Computed values

rhombohedral Ni₃BiSbS₂ in R3̄m, rhombohedral
functional: DFT (r2SCAN)
conventional cell volume (hexagonal axes, Z = 3): 369.0 Å³

tetragonal NaCdPSe₄ in I4̄, tetragonal
functional: DFT (PBEsol)
conventional cell volume (14 atoms): 417.7 Å³

tetragonal Ti₄N₅ in I4/m, tetragonal
functional: DFT (r2SCAN)
conventional cell volume: 183.2 Å³
number of atoms in the cell: 18

La4Y2Si3Se3 in C2/m
functional: PET-OMat-S (machine-learned potential)
conventional cell volume (24 atoms): 673.0 Å³

monoclinic PtPd₄CoSi₃ in Pm, monoclinic
functional: RPBE
conventional cell volume: 129.6 Å³
number of atoms in the cell: 9
volume per atom: 14.40 Å³

ilmenite CdSnO₃ in R3̄, rhombohedral
functional: DFT (PBEsol)
conventional cell volume (hexagonal axes): 391.9 Å³
number of formula units Z: 6
volume per atom: 13.06 Å³

PrRuSi2 in P21/m
functional: DFT (PBEsol)
conventional cell volume: 142.8 Å³
number of formula units Z: 2
volume per atom: 17.85 Å³

tetragonal RhPdGaAl in P4mm, tetragonal
functional: DFT (r2SCAN)
conventional cell volume: 55.52 Å³
number of formula units Z: 1
volume per atom: 13.88 Å³

trigonal Sc₂GaF₉ in P3̄m1, trigonal
functional: DFT (r2SCAN)
conventional cell volume: 183.4 Å³
number of atoms in the cell: 12
volume per atom: 15.28 Å³

orthorhombic PuNiC₂ in Amm2, orthorhombic
functional: DFT (r2SCAN)
conventional cell volume (Z = 2): 101.5 Å³
volume per atom: 12.69 Å³

delta-TiCu
functional: DFT (r2SCAN)
conventional cell volume (2 atoms): 27.97 Å³

rhombohedral Bi₄SeS₂ in R3̄m, rhombohedral
functional: r²SCAN+rVV10
conventional cell volume (hexagonal axes): 612.0 Å³
number of atoms in the cell: 21
volume per atom: 29.14 Å³

monoclinic Li₂RaGeTe₃Se in Cm, monoclinic
functional: DFT (PBEsol)
conventional cell volume: 487.8 Å³
number of formula units Z: 2

beta-Ga₂O₃
functional: GFN1-xTB (tight binding)
conventional cell volume (20 atoms): 223.7 Å³

monoclinic V₃WMo₃ in P2₁/m, monoclinic
functional: DFT (r2SCAN)
conventional cell volume: 204.1 Å³
number of formula units Z: 2
volume per atom: 14.58 Å³

monoclinic CuNiGe₂O₆ in C2/c, monoclinic
functional: PBE+U
conventional cell volume (40 atoms): 493.6 Å³